SnHfO3 in R3m
functional: DFT (PBEsol)
volume of the conventional unit cell (hexagonal axes): 213.1 Å³
number of atoms in the cell: 15

W3Mo2S5Se5 in Cm
functional: r2SCAN+D3(BJ)
volume of the conventional unit cell: 577.7 Å³
number of formula units Z: 2

Si5C3Ge2 in R3m
functional: DFT (PBEsol)
volume of the conventional unit cell (hexagonal axes, Z = 3): 405.3 Å³

Ca3CoC4 in C2/m
functional: r2SCAN meta-GGA
volume of the conventional unit cell (Z = 2): 245.3 Å³

BaPtP in P2_13
functional: r2SCAN meta-GGA
volume of the conventional unit cell (12 atoms): 283.6 Å³

Mg2ZnSe2S in Cmc2_1
functional: HSE06+D3
volume of the conventional unit cell: 553.0 Å³
number of formula units Z: 4

Cu5Au in P4/mmm
functional: r2SCAN meta-GGA
volume of the conventional unit cell (6 atoms): 75.30 Å³

AuInAs2 in P4/mmm
functional: DFT (PBE)
volume of the conventional unit cell (Z = 1): 86.72 Å³
volume per atom: 21.68 Å³

CuAs2O4 in P42/mbc
functional: HSE06 hybrid DFT
volume of the conventional unit cell (Z = 4): 438.8 Å³
volume per atom: 15.67 Å³

NaCdZn2AlSe5 in P2_12_12_1
functional: r2SCAN meta-GGA
volume of the conventional unit cell: 966.0 Å³
number of formula units Z: 4

CsCuC2 in P4/mmm
functional: B3PW91
volume of the conventional unit cell (4 atoms): 117.4 Å³

Nb2B in I4/mcm
functional: DFT (PBEsol)
volume of the conventional unit cell (12 atoms): 161.0 Å³
volume per atom: 13.42 Å³